Simulation summary

RbLi2I3 (space group Imm2) by r²SCAN+rVV10 → average volume per atom 35.3 Å^3/atom
NaTl2In3Cl6 (space group C2/m) by r²SCAN+rVV10 → average volume per atom 28.4 Å^3/atom